Simulation summary

Q: What does DFT-r2SCAN give for Na3YbF7 (space group Cm, no. 8)?
A: The cell volume V (Z = 2) is 304.7 Å³.

Task: estimate the B3PW91 result for BaCdBiF (space group P4/nmm, no. 129).
Answer: cell volume V (8 atoms) 219.0 Å³ and volume per atom 27.37 Å³